DFT results

Within r²SCAN+rVV10 with HSE06 band edges, AgScSe2(10-12)/LiO(10-10) is found to have a valence offset (film less substrate) of 1.40 eV and a conduction offset (film less substrate) of -1.61 eV.
GaSb(110)/InAs(110) was studied in r²SCAN+rVV10 with dielectric-dependent hybrid r²SCAN band edges, where its valence offset (film less substrate) equals 0.58 eV. Measurements on the interface of GaSb with InAs find a valence band offset of 0.51 eV (GaSb's edge is the higher, broken-gap lineup; from measured gap break plus InAs gap).
LiCl(100)/LaBr3(10-11) was studied in r²SCAN+rVV10 with HSE06 band edges, where its valence offset (film less substrate) equals -0.715 eV and its conduction offset (film less substrate) equals 2.77 eV.
InAs(110)/AgInS2(101) was studied in r²SCAN+rVV10 with HSE06 band edges, where its valence offset (film less substrate) equals 0.70 eV and its conduction offset (film less substrate) equals -0.46 eV.
Within r²SCAN+rVV10 with HSE06 band edges, trigonal GeO2(10-10)/Nb2O5(100) is found to have a valence offset (film less substrate) of -1.18 eV and a conduction offset (film less substrate) of 0.15 eV.
MgS(100)/NaNO3(10-14) was studied in r²SCAN+rVV10 with HSE06 band edges, where its valence offset (film less substrate) equals 2.67 eV and its conduction offset (film less substrate) equals 1.37 eV.
TiO2(101) [I41/amd]/PbSe(110) was studied in r²SCAN+rVV10 with HSE06 band edges, where its valence offset (film less substrate) equals -3.42 eV.
Within r²SCAN+rVV10 with HSE06 band edges, P3121 GaAsO4(01-12) on P3121 GaPO4(10-12) is found to have a valence offset (film less substrate) of -0.150 eV and a conduction offset (film less substrate) of -1.55 eV.
Within r²SCAN+rVV10 with HSE06 band edges, Na3Sb(0001)/MoO3(100) is found to have a valence offset (film less substrate) of 2.95 eV and a conduction offset (film less substrate) of 0.64 eV.
AgYTe2(001)/tetragonal HfO2(001) was studied in r²SCAN+rVV10 with HSE06 band edges, where its valence offset (film less substrate) equals 3.94 eV and its conduction offset (film less substrate) equals -0.932 eV.
Within r²SCAN+rVV10 with HSE06 band edges, RbCl(110)/Lu2Si2O7(010) is found to have a valence offset (film less substrate) of -0.662 eV and a conduction offset (film less substrate) of -1.09 eV.
YScO3(001)/CuInS2(110), fit 2 was studied in r²SCAN+rVV10 with HSE06 band edges, where its valence offset (film less substrate) equals -1.68 eV and its conduction offset (film less substrate) equals 3.44 eV.
Within hybrid DFT (HSE06), AgInSe2(110)/cubic CuI(110) (remark: not checked against measurements) is found to have a valence offset (film less substrate) of -0.50 eV and a conduction offset (film less substrate) of -2.16 eV.
SrBi2Ta2O9(100)/SrHfO3(010) was studied in r²SCAN+rVV10 with HSE06 band edges, where its valence offset (film less substrate) equals 0.35 eV and its conduction offset (film less substrate) equals -1.65 eV.
Gd3NbO7(010)/tetragonal ZrO2(001) was studied in r²SCAN+rVV10 with HSE06 band edges (remark: 4f levels left out), where its valence offset (film less substrate) equals 2.35 eV and its conduction offset (film less substrate) equals 0.91 eV.
ZnSnSb2(110)/AgInTe2(110) was studied in r²SCAN+rVV10 with HSE06 band edges (remark: not checked against measurements), where its valence offset (film less substrate) equals 0.51 eV and its conduction offset (film less substrate) equals 0.07 eV.